Simulation summary

| crystal | space group | theory | result |
|---|---|---|---|
| GaPTeSe3 | P1, no. 1 | r²SCAN+rVV10 | electron density of states mass 0.61 m_e; effective density of conduction states at 300 K 1.2e+19 per cm³; distance to the next conduction band 1.06 eV; hole mass 0.67 m_e; hole density of states mass 0.74 m_e; effective density of valence states at 300 K 1.6e+19 per cm³ |
| strontium azide | Fddd, no. 70 | r2SCAN meta-GGA | electron density of states mass 0.98 m_e; effective density of conduction states at 300 K 2.4e+19 per cm³; distance to the next conduction band 0.55 eV; hole mass 5.5 m_e; hole density of states mass 16 m_e; effective density of valence states at 300 K 1.6e+21 per cm³ |
| KLaCdBr6 | P-31c | r²SCAN+rVV10 | electron density of states mass 1.3 m_e; effective density of conduction states at 300 K 3.8e+19 per cm³; distance to the next conduction band 0.00 eV; hole mass 7.8 m_e; hole density of states mass 15 m_e; effective density of valence states at 300 K 1.4e+21 per cm³ |
| CoFeV4O12 | P1, no. 1 | r²SCAN+U | electron density of states mass 6.2 m_e; effective density of conduction states at 300 K 3.8e+20 per cm³; distance to the next conduction band of its spin 0.01 eV; distance to the conduction bottom of the other spin 0.06 eV; hole mass 22 m_e; hole density of states mass 11 m_e |
| K4Nb2S11 | Pca21 | r²SCAN+rVV10 | electron density of states mass 3.3 m_e; effective density of conduction states at 300 K 1.5e+20 per cm³; distance to the next conduction band 0.00 eV; hole mass 7.4 m_e; hole density of states mass 7.9 m_e; effective density of valence states at 300 K 5.6e+20 per cm³ |
| Na2CaCoCl6 | R3, no. 146 | r²SCAN+U | electron density of states mass 10 m_e; effective density of conduction states at 300 K 8.3e+20 per cm³; distance to the next conduction band of its spin 0.57 eV; distance to the conduction bottom of the other spin 2.18 eV; hole mass 6.1 m_e; hole density of states mass 9.9 m_e |
| Tl4Zn3F10 | I4/mmm, no. 139 | r2SCAN meta-GGA | electron density of states mass 1.9 m_e; effective density of conduction states at 300 K 6.6e+19 per cm³; distance to the next conduction band 0.02 eV; hole mass 2.1 m_e; hole density of states mass 4.4 m_e; effective density of valence states at 300 K 2.3e+20 per cm³ |
| CsK2CoH6 | R-3 | r2SCAN meta-GGA | electron density of states mass 1.5 m_e; effective density of conduction states at 300 K 4.7e+19 per cm³; distance to the next conduction band 0.42 eV; distance to the next valence band 0.00 eV |
| ThHfN2Se | P21/m | r2SCAN meta-GGA | electron density of states mass 2.2 m_e; effective density of conduction states at 300 K 8.1e+19 per cm³; distance to the next conduction band 0.00 eV; hole mass 0.82 m_e; hole density of states mass 0.87 m_e; effective density of valence states at 300 K 2e+19 per cm³ |
| Cs3HIF | P21/m, no. 11 | r²SCAN+rVV10 | electron density of states mass 1.9 m_e; effective density of conduction states at 300 K 6.4e+19 per cm³; distance to the next conduction band 0.05 eV; hole mass 15 m_e; hole density of states mass 16 m_e; effective density of valence states at 300 K 1.7e+21 per cm³ |
| Ba3UN4 | Fmm2, no. 42 | r2SCAN meta-GGA | electron density of states mass 8.5 m_e; effective density of conduction states at 300 K 6.2e+20 per cm³; distance to the next conduction band 0.01 eV; hole mass 0.82 m_e; hole density of states mass 1.1 m_e; effective density of valence states at 300 K 2.9e+19 per cm³ |
| C6H4Cl2CoN2 | Pnma, no. 62 | r²SCAN+rVV10 | electron density of states mass 11 m_e; effective density of conduction states at 300 K 9.5e+20 per cm³; distance to the next conduction band of its spin 0.00 eV; distance to the conduction bottom of the other spin 0.53 eV; hole mass 14 m_e; hole density of states mass 10 m_e |
| NaBiTe2 | R-3m, no. 166 | r²SCAN+rVV10 | electron density of states mass 0.25 m_e; effective density of conduction states at 300 K 3.1e+18 per cm³; distance to the next conduction band 0.61 eV; hole mass 0.70 m_e; hole density of states mass 4.2 m_e; effective density of valence states at 300 K 2.1e+20 per cm³ |
| CsAlVF6 | Imma, no. 74 | r²SCAN+U | electron density of states mass 0.31 m_e; effective density of conduction states at 300 K 4.4e+18 per cm³; distance to the next conduction band of its spin 0.98 eV; distance to the conduction bottom of the other spin 0.23 eV; hole mass 7.2 m_e; hole density of states mass 7.4 m_e |
| Cs2BO2(OH) | Pnma, no. 62 | r2SCAN meta-GGA | electron density of states mass 0.50 m_e; effective density of conduction states at 300 K 8.9e+18 per cm³; distance to the next conduction band 0.30 eV; hole mass 4.8 m_e; hole density of states mass 6.3 m_e; effective density of valence states at 300 K 4e+20 per cm³ |
| K2Hg2TeO6 | C2/m, no. 12 | r2SCAN meta-GGA | electron density of states mass 0.41 m_e; effective density of conduction states at 300 K 6.5e+18 per cm³; distance to the next conduction band 3.33 eV; hole mass 5.5 m_e; hole density of states mass 9.0 m_e; effective density of valence states at 300 K 6.8e+20 per cm³ |